DFT results

* cubic CdSe(100) with a cubic CdS(100) overlayer, coincidence cell 4: r²SCAN+rVV10 with HSE06 band edges barrier height for holes going from CdS to CdSe -0.51 eV
* P63/mmc BaNiO3(10-10) on Immm Li2PdO2(001): r²SCAN+rVV10 with HSE06 band edges barrier height for holes going from BaNiO3 to Li2PdO2 -1.67 eV, barrier height for electrons going from Li2PdO2 to BaNiO3 -1.72 eV